DFT (r2SCAN) run on Y2MnGa10 [I4/mmm, No. 139] finished: magnetic moment = 0.19 μB per atom
hybrid DFT (HSE06) run on MnPd4Cu3Ni [Fmm2, No. 42], under 4 GPa finished: density of states within about 0.2 eV of the Fermi energy = 0.239 states/eV per atom, DOS spin polarization near EF = -11.40 %, highest spin magnetic moment among all atomic sites = 4.196 Bohr magnetons
hybrid DFT (HSE06) run on Pb3CuGe5O14 [C2/c] finished: calculated energy band gap = 3.69 eV
hybrid DFT (HSE06) run on AgAuN2O6 [P2, No. 3], under 8 GPa finished: calculated min. direct gap = 2.144 eV
hybrid DFT (HSE06) run on AlCl4 [P-1] finished: calculated energy band gap = 4.50 eV
DFT (r2SCAN) run on Na2PtO3 [Fddd, No. 70], for T = 300 K finished: cubic anharmonicity of the forces at classical thermal amplitudes as a percentage of the harmonic term = 16, Γ_4ph as a percentage of Γ_total for heat-carrying phonons = 8, off-diagonal contribution to lattice thermal conductivity in percent = 4
r2SCAN+U+rVV10 shifted to the HSE06 gap run on MgMn3I8 [R-3m] finished: direct optical absorption onset E_onset at 1 μm⁻¹ = 3.94 eV, calculated E_onset − Eg = 0.55 eV, direct optical absorption onset E_onset at 10 μm⁻¹ = 4.46 eV, direct-transition absorption coefficient α(589 nm) = 0.00 per μm, ideal PCE at 0.5 μm absorber thickness (direct transitions only) = 0.2 %
r2SCAN+rVV10 run on Na2Pu2TiSe6 [C2/m, No. 12] finished: 6d-projected electron count per Pu site in the occupied bands = 2.1, 5f-projected electron count per Pu site in the occupied bands = 5.3, centroid of the occupied Pu 5f PDOS (EF = 0) = -0.99 eV, 3d-projected electron count per Ti site in the occupied bands = 2.5, centroid of the occupied Ti 3d PDOS (EF = 0) = -3.22 eV, 4p-projected electron count per Se site in the occupied bands = 4.6
r2SCAN+rVV10 run on P63/mmc Pt2B(0001) on P-43m Cu3TaSe4(110) (remark: this method failed a lab check: work of separation) finished: work of separation (WoS) = 1.29 J/m²
r2SCAN+rVV10 shifted to the HSE06 gap run on C9H14F5PSe [P-1, No. 2] finished: direct optical absorption onset E_onset at 1 μm⁻¹ = 3.97 eV, calculated E_onset − Eg = 0.03 eV, direct optical absorption onset E_onset at 10 μm⁻¹ = 5.48 eV, direct-transition absorption coefficient α(589 nm) = 0.00 per μm, ideal PCE at 0.5 μm absorber thickness (direct transitions only) = 0.0 %
DFT (r2SCAN) run on Tb4N2Se3 [C2/m, No. 12] finished: electron effective mass me* along the b direction = 0.39 m0, electron effective mass at 18° from the a axis = 1.8 m0, electron effective mass in a direction tilted 18 degrees from the perpendicular to the ab plane = 3.9 m0
r2SCAN with HSE06's shift run on amorphous 72.4SiO2·19.5GeO2·8.1Na2O (remark: a learned potential made the glass) finished: calculated band gap energy by the Tauc method = 5.996 eV, index of refraction (n) for 633 nm light = 1.522
DFT (r2SCAN) run on Ca2Pd3Ga [R-3m, No. 166] finished: wavenumber of the lowest-lying optical phonon at the Brillouin zone centre (negative if imaginary) = 84.65 1/cm
r2SCAN+rVV10 run on amorphous C at 3.464 g/cm³ (remark: a learned potential made the glass; the glass is under strong stress; this method failed its lab check; its conductivities tend to be low) finished: κAF(600 K) = 4.84 W/m-K
DFT (r2SCAN) run on Zr4Cr4Si7 [I4/mmm] finished: smallest silicon–silicon separation d_min = 2.37 angstrom, nearest-neighbour Cr–Si distance = 2.47 angstrom, nearest-neighbour Zr–Si distance = 2.73 angstrom
DFT (PBEsol) run on Hf2Cu3 [P4/nmm, No. 129] finished: density of states within about 0.4 eV of the Fermi energy = 0.451 states/eV per atom